Tl2Cu2TeO6 (C2/m) by r²SCAN shifted to the HSE06 gap -> calculated onset above band gap 0.56 eV, onset of direct absorption at 10 per μm 2.82 eV, direct absorption at 589 nm 0.00 per μm, efficiency of an ideal solar cell 0.5 μm thick by direct absorption 5.4 %
SrAgFe2Cl8 (C2/m, #12) by r²SCAN+U+rVV10 shifted to the HSE06 gap -> calculated onset above band gap 0.43 eV, onset of direct absorption at 10 per μm 1.97 eV, efficiency of an ideal solar cell 0.5 μm thick by direct absorption 22.2 %
YRhO3 (C2/c, #15) by r²SCAN shifted to the HSE06 gap -> calculated onset above band gap 0.05 eV, onset of direct absorption at 10 per μm 2.86 eV, direct absorption at 589 nm 0.00 per μm, efficiency of an ideal solar cell 0.5 μm thick by direct absorption 9.3 %
double half-Heusler Ti2FeNiSb2 (I-42d) by r²SCAN shifted to the HSE06 gap -> calculated onset above band gap 0.47 eV, onset of direct absorption at 10 per μm 1.78 eV, direct absorption at 589 nm 59 per μm, efficiency of an ideal solar cell 0.5 μm thick by direct absorption 20.4 %
PaPuO4 (R-3m) by r²SCAN shifted to the HSE06 gap -> calculated onset above band gap 0.03 eV, onset of direct absorption at 10 per μm 2.18 eV, direct absorption at 589 nm 5.1 per μm, efficiency of an ideal solar cell 0.5 μm thick by direct absorption 21.4 %
Li2NpN2 (P-3m1, #164) by r²SCAN shifted to the HSE06 gap -> calculated onset above band gap 0.30 eV, onset of direct absorption at 10 per μm 2.66 eV, direct absorption at 589 nm 0.00 per μm, efficiency of an ideal solar cell 0.5 μm thick by direct absorption 11.0 %
CaAgTeF (P4/nmm, #129) by r²SCAN shifted to the HSE06 gap -> calculated onset above band gap 0.05 eV, onset of direct absorption at 10 per μm 2.95 eV, direct absorption at 589 nm 0.00 per μm, efficiency of an ideal solar cell 0.5 μm thick by direct absorption 17.0 %
SrTeSe2 (Pm, #6) by r²SCAN+rVV10 shifted to the HSE06 gap -> calculated onset above band gap 0.08 eV, onset of direct absorption at 10 per μm 2.06 eV, direct absorption at 589 nm 11 per μm, efficiency of an ideal solar cell 0.5 μm thick by direct absorption 29.6 %
Ag2MnSiS4 (I-42m, #121) by r²SCAN shifted to the HSE06 gap -> calculated onset above band gap 0.12 eV, onset of direct absorption at 10 per μm 3.55 eV, direct absorption at 589 nm 0.00 per μm, efficiency of an ideal solar cell 0.5 μm thick by direct absorption 7.5 %
RbNi2Se3 (R-3m, #166) by r²SCAN shifted to the HSE06 gap -> calculated onset above band gap 0.07 eV, onset of direct absorption at 10 per μm 1.42 eV, direct absorption at 589 nm 32 per μm, efficiency of an ideal solar cell 0.5 μm thick by direct absorption 29.9 %
Ag2CO3 (C2/c, #15) by r²SCAN shifted to the HSE06 gap -> calculated onset above band gap 1.00 eV, onset of direct absorption at 10 per μm 4.67 eV, direct absorption at 589 nm 0.00 per μm, efficiency of an ideal solar cell 0.5 μm thick by direct absorption 4.9 %
Rb2Tb2PuS6 (C2/m, #12) by r²SCAN+rVV10 shifted to the HSE06 gap (remark: 4f levels left out) -> calculated onset above band gap 0.12 eV, onset of direct absorption at 10 per μm 3.16 eV, direct absorption at 589 nm 0.00 per μm, efficiency of an ideal solar cell 0.5 μm thick by direct absorption 12.5 %
AgPS4 (P-1, #2) by r²SCAN+rVV10 shifted to the HSE06 gap -> calculated onset above band gap 0.43 eV, onset of direct absorption at 10 per μm 1.97 eV, efficiency of an ideal solar cell 0.5 μm thick by direct absorption 20.4 %
Nd3IrO7 (P2_1/c, #14) by r²SCAN shifted to the HSE06 gap (remark: 4f levels left out) -> calculated onset above band gap 0.06 eV, onset of direct absorption at 10 per μm 2.01 eV, direct absorption at 589 nm 9.0 per μm, efficiency of an ideal solar cell 0.5 μm thick by direct absorption 23.1 %
Sn2SF2 (C2/m, #12) by r²SCAN+rVV10 shifted to the HSE06 gap -> calculated onset above band gap 0.28 eV, onset of direct absorption at 10 per μm 3.03 eV, direct absorption at 589 nm 0.00 per μm, efficiency of an ideal solar cell 0.5 μm thick by direct absorption 12.3 %
LiLaBiH (P4/nmm) by r²SCAN shifted to the HSE06 gap -> calculated onset above band gap 0.57 eV, onset of direct absorption at 10 per μm 1.28 eV, direct absorption at 589 nm 43 per μm, efficiency of an ideal solar cell 0.5 μm thick by direct absorption 9.6 %
Li2CeMoO4 (I-4m2) by r²SCAN+U shifted to the HSE06 gap -> calculated onset above band gap 0.31 eV, onset of direct absorption at 10 per μm 5.16 eV, direct absorption at 589 nm 0.00 per μm, efficiency of an ideal solar cell 0.5 μm thick by direct absorption 6.8 %
Sr2BiBr (R-3m) by r²SCAN+rVV10 shifted to the HSE06 gap -> calculated onset above band gap 0.06 eV, onset of direct absorption at 10 per μm 2.02 eV, direct absorption at 589 nm 14 per μm, efficiency of an ideal solar cell 0.5 μm thick by direct absorption 29.6 %
CoGaAlS4 (P4_122, #91) by r²SCAN shifted to the HSE06 gap -> calculated onset above band gap 0.01 eV, onset of direct absorption at 10 per μm 2.41 eV, direct absorption at 589 nm 0.00 per μm, efficiency of an ideal solar cell 0.5 μm thick by direct absorption 16.6 %
AlSiAsSe (P3m1, #156) by r²SCAN+rVV10 shifted to the HSE06 gap -> calculated onset above band gap 1.02 eV, onset of direct absorption at 10 per μm 2.95 eV, direct absorption at 589 nm 0.00 per μm, efficiency of an ideal solar cell 0.5 μm thick by direct absorption 7.2 %
CrAsSe3 (Pnma) by r²SCAN+rVV10 shifted to the HSE06 gap -> calculated onset above band gap 0.33 eV, onset of direct absorption at 10 per μm 1.80 eV, direct absorption at 589 nm 25 per μm, efficiency of an ideal solar cell 0.5 μm thick by direct absorption 23.4 %
Cu3TaTe3Se (R3m) by r²SCAN+rVV10 shifted to the HSE06 gap -> calculated onset above band gap 0.72 eV, onset of direct absorption at 10 per μm 2.68 eV, direct absorption at 589 nm 0.00 per μm, efficiency of an ideal solar cell 0.5 μm thick by direct absorption 9.3 %
Ti2O2(PO4) (C2/m, #12) by r²SCAN+U shifted to the HSE06 gap -> calculated onset above band gap 0.22 eV, onset of direct absorption at 10 per μm 2.18 eV, direct absorption at 589 nm 0.00 per μm, efficiency of an ideal solar cell 0.5 μm thick by direct absorption 16.8 %
BaRuTeO6 (P312) by r²SCAN shifted to the HSE06 gap -> calculated onset above band gap 0.03 eV, onset of direct absorption at 10 per μm 2.19 eV, direct absorption at 589 nm 0.00 per μm, efficiency of an ideal solar cell 0.5 μm thick by direct absorption 17.7 %